Simulation summary

According to a dielectric-dependent hybrid + spin-orbit coupling, the LaGa<sub>0.5</sub>Sc<sub>0.5</sub>O<sub>3</sub>–AgTaO<sub>3</sub> heterointerface, strained to AgTaO<sub>3</sub> (001) (remark: this method failed a lab check: barrier for electrons) has an electron barrier from the first layer into the second of -2.759 eV.